First-principles data

[DFT-r2SCAN] SnMgN2 in P4/mmm, nonmagnetic calculation: theoretical density = 6.43 g/cm³, E_coh = 3.95 eV/atom, total density of states (TDOS) at EF = 0.087 per eV per atom
[Stillinger-Weber (force field)] sphalerite ZnSe, biaxially strained by +2.4% in the (001) plane, cell otherwise fixed: minimum optical phonon frequency ω_min at the Γ point (imaginary modes negative) = 322.2 cm⁻¹
[DFT-PBEsol] B3SbAs2 in Imm2: electron effective mass = 0.29 m0
[DFT-PBEsol] Mg17Sr2 in R-3m: formation energy = -0.05 eV/atom
[r2SCAN+rVV10] NiTiGeSb in P4/nmm: formation energy = -0.37 eV/atom
[r2SCAN+rVV10] CuY2O2Br3 in Pm: net magnetization = 0.00 Bohr magnetons per atom
[r2SCAN+rVV10] HfNa2Cl6 in P-31m: theoretical density = 3.29 g/cm³, energy relative to competing phases = 23 meV/atom, E_coh = 4.04 eV/atom
[DFT-PBEsol] GaBPSb in P3m1, (0001)-plane biaxial strain: +3%: theoretical electronic band gap = 0.38 eV